DFT results

Within r2SCAN+U+rVV10, CsLaNiBr6 (P312) is found to have a spontaneous magnetization of 0.066 T. Within r2SCAN+rVV10, Cl₈FNp₂ (P1̄, no. 2) is found to have a spontaneous magnetization of 0.19 T. Within r2SCAN+U+rVV10, Cl₉KMn₂Tl₃ (P3̄m1, no. 164) is found to have a spontaneous magnetization of 0.25 T and an electron spin polarisation at εF of 100 %. Ni₃Pd₅ (Cmmm, no. 65) was studied in r2SCAN, where its spontaneous magnetization equals 0.48 T. Hf6Co7Ga16 (Fm-3m) was studied in r2SCAN, where its spontaneous magnetization equals 0.12 T and its electron spin polarisation at εF equals -49 %. Cs₂H₆LiRu (P3̄m1, no. 164) was studied in r2SCAN, where its spontaneous magnetization equals 0.068 T. CrCuRb₂S₄ (Fddd, no. 70) was studied in r2SCAN+rVV10, where its spontaneous magnetization equals 0.057 T and its electron spin polarisation at εF equals 100 %. Pd₄Sb₃Sr₂Ti (P4̄m2, no. 115) was studied in r2SCAN, where its spontaneous magnetization equals 0.064 T and its electron spin polarisation at εF equals -11 %.